DFT (r2SCAN) run on MoFeSi [Cmcm] finished: unit-cell volume (24 atoms) = 296.9 Å³, volume per atom = 12.37 Å³
r2SCAN+rVV10 run on Mo₂GeN [P6₃/mmc] finished: unit-cell volume = 101.6 Å³, number of atoms in the cell = 8, volume per atom = 12.70 Å³
hybrid DFT (HSE06) run on Cu₃AsS₄ [P4̄3m] finished: unit-cell volume (Z = 1) = 147.4 Å³, volume per atom = 18.42 Å³
DFT (r2SCAN) run on CuAuAgIn2Sn [Pmm2] finished: unit-cell volume (Z = 1) = 129.4 Å³